Computed values

crystal; symmetry; theory; result
cubic double perovskite barium zinc tungstate; -; r2SCAN+rVV10; cell volume (40 atoms) 530.4 Å³
monoclinic magnesium molybdate (MgMoO4); C2/c; HSE06+D3; "cell volume (Z = 4) 286.7 Å³; volume per atom 11.95 Å³"
ScF3; Pm-3m; PBE; "cell volume 66.87 Å³; number of atoms in the cell 4"
rhombohedral YB; R-3m; r2SCAN; cell volume (hexagonal axes, Z = 6) 206.6 Å³